DFT results

1. In4PAs3 (space group P3m1): GFN1-xTB (tight binding) unit cell volume (8 atoms) 221.2 Å³
2. Er3Al5O12 (space group Ia-3d): vdW-DF2 unit cell volume (160 atoms) 1816 Å³
3. beta-cobalt: PBE unit cell volume 44.03 Å³, number of atoms in the cell 4, volume per atom 11.01 Å³
4. thorium nitride iodide (ThNI) (space group R-3m): r2SCAN+D4 unit cell volume (hexagonal axes) 478.3 Å³, number of atoms in the cell 18, volume per atom 26.57 Å³
5. ZrCu5P (space group P4/mmm): r2SCAN+SOC unit cell volume 99.88 Å³, number of formula units Z 1
6. La4Pd5Pt2 (space group P2/m): r²SCAN unit cell volume 247.7 Å³, number of formula units Z 1
7. anti-NiAs-type chromium monohydride: revPBE+D3 unit cell volume (4 atoms) 25.60 Å³, volume per atom 6.400 Å³
8. Y2SbSe (space group P4/mmm): r²SCAN unit cell volume 108.2 Å³, number of atoms in the cell 4
9. Pd2CoNiGe2Si2 (space group Pm): PBEsol unit cell volume (Z = 1) 110.4 Å³
10. TaNbW2Si4C8 (space group Cm): r²SCAN unit cell volume (32 atoms) 379.6 Å³, volume per atom 11.86 Å³
11. ZrHfO4 (space group Cmmm): PBEsol unit cell volume 150.4 Å³, number of formula units Z 2
12. magnesium indium selenide (MgIn2Se4) (space group I-4): HSE06 unit cell volume 406.0 Å³, number of atoms in the cell 14
13. RhNiCu2Al4 (space group Immm): r²SCAN unit cell volume 406.4 Å³, number of formula units Z 4, volume per atom 12.70 Å³
14. Cu2HgGeSe2Te2 (space group Fmm2): PBEsol unit cell volume 810.2 Å³, number of formula units Z 4
15. Ti2TaC (space group C2/m): r²SCAN unit cell volume 2318 Å³, number of formula units Z 40
16. ThO2 (space group Fm-3m): HSE06 unit cell volume (12 atoms) 174.2 Å³, volume per atom 14.52 Å³